We ran rev-vdW-DF2 on rhombohedral Bi₂Ge₃Te₆ [R3̄m, no. 166] and found that its unit cell volume (hexagonal axes, 33 atoms) is 1005 Å³ and its volume per atom is 30.46 Å³.
We ran DFT (r2SCAN) on monoclinic C₄Sc₅Ta [C2, no. 5] and found that its unit cell volume (Z = 2) is 301.6 Å³.
We ran hybrid DFT (HSE06) on trigonal INiO₆Rb [P312, no. 149] and found that its unit cell volume is 136.8 Å³, its number of formula units Z is 1 and its volume per atom is 15.20 Å³.
When wurtzite CdTe [P63mc] is calculated with DFT (LDA), the unit cell volume (Z = 2) is 130.4 Å³.
When monoclinic CdN₃SbZn [Cm, no. 8] is calculated with DFT (r2SCAN), the unit cell volume is 693.7 Å³ and the number of atoms in the cell is 48.
When cubic CuY [Pm3̄m, no. 221] is calculated with PET-OMAD-S (machine-learned potential), the unit cell volume (2 atoms) is 40.14 Å³ and the volume per atom is 20.07 Å³.
We ran PET-MAD-S 1.6 (machine-learned potential) on Mg2Pb [Fm-3m] and found that its unit cell volume is 320.1 Å³, its number of formula units Z is 4 and its volume per atom is 26.67 Å³.
We ran DFT-PBEsol on tetragonal La₃N₆W₂ [I4/mmm, no. 139] and found that its unit cell volume (22 atoms) is 313.3 Å³.
When tetragonal InO [I4/mmm, no. 139] is calculated with hybrid DFT (HSE06), the unit cell volume (Z = 4) is 145.3 Å³.
We ran r²SCAN+U on K2Mn3F12 [R-3m] and found that its unit cell volume (hexagonal axes, Z = 3) is 751.2 Å³.
We ran DFT (r2SCAN) on hexagonal Al₄MgSr [P6/mmm, no. 191] and found that its unit cell volume (6 atoms) is 134.7 Å³.
When Co4PtNi8 [C2/m] is calculated with DFT (r2SCAN), the unit cell volume (Z = 2) is 286.5 Å³.